First-principles data

[r²SCAN] hexagonal ZnS [P63mc, #186]: mean electron effective mass = 0.20 m_e; vs measured: ZnS (phase not stated): electron mass = 0.28 m_e (300 K)
[HSE06+D3(BJ)] rhombohedral VSe2 [R3m, #160], under 0.5 GPa pressure: computed band gap = 0.57 eV
[HSE12] tetragonal Hg3CoTi4 [P4/mmm, #123]: density of states within about 0.2 eV of the Fermi level = 0.302 states/eV per atom, spin polarisation near the Fermi level = 36.56 %, largest spin moment on one atom = 1.911 μB
[r²SCAN] monoclinic BiSc5SiSe3S2 [Cm, #8]: mean distance from the Bi site to its 6 nearest neighbours = 3.065 Å